[PET-OMAD-S (machine-learned potential)] wurtzite ZnSe (P63mc), at 3 GPa: Hill shear modulus = 27.33 GPa, E_VRH = 73.05 GPa, c11 = 112.5 GPa, c12 = 59.67 GPa, c13 = 47.32 GPa, c33 = 135.9 GPa; vs expt.: ZnSe (F-43m) at ambient pressure: shear modulus 29 GPa (polycrystal, 298 K), Young's modulus 71 GPa (polycrystal)
[SevenNet-l3i5 (machine-learned potential)] Ag2MgSe4Sn (P-42m): Hill shear modulus = 12.44 GPa, E_VRH = 34.11 GPa, c11 = 53.90 GPa, c12 = 39.92 GPa, c13 = 38.23 GPa, c33 = 56.12 GPa
[PET-OMat-S (machine-learned potential)] Ba3S8Si2Sr (C2): Hill shear modulus = 14.26 GPa, E_VRH = 36.94 GPa, Poisson's ratio ν_H in the Hill approximation = 0.295, polycrystalline longitudinal elastic wave velocity v_l = 3.805 km/s, transverse sound velocity v_t of the polycrystalline aggregate = 2.050 km/s, θ_D from elastic constants = 223.3 K
[DFT (PBEsol)] Co3Si7 (Im-3m): Hill shear modulus = 118.7 GPa, E_VRH = 294.0 GPa, c11 = 355.9 GPa, c12 = 102.4 GPa, c44 = 113.7 GPa
[DFT (PBEsol)] Hg4SeTe3 (Pmm2): Hill shear modulus = 13.91 GPa, E_VRH = 37.74 GPa, Poisson's ratio ν_H in the Hill approximation = 0.357, polycrystalline longitudinal elastic wave velocity v_l = 2.803 km/s, transverse sound velocity v_t of the polycrystalline aggregate = 1.323 km/s, θ_D from elastic constants = 138.2 K
[DFT (PBEsol)] O4Rb3V (P-43m): Hill shear modulus = 7.71 GPa, E_VRH = 21.53 GPa, c11 = 53.37 GPa, c12 = 25.34 GPa, c44 = 5.05 GPa
[MACE-MPA-0 (machine-learned potential)] BaFeMnP2 (I-4m2): Hill shear modulus = 47.31 GPa, E_VRH = 119.8 GPa, c11 = 154.0 GPa, c12 = 40.88 GPa, c13 = 67.27 GPa, c33 = 111.9 GPa
[SevenNet-0 (machine-learned potential)] Ir2LaYZn (Pmmn), periodic 2/2 multilayer: Hill shear modulus = 21.01 GPa, E_VRH = 59.12 GPa, Poisson's ratio ν_H in the Hill approximation = 0.407, polycrystalline longitudinal elastic wave velocity v_l = 3.571 km/s, transverse sound velocity v_t of the polycrystalline aggregate = 1.416 km/s, θ_D from elastic constants = 171.9 K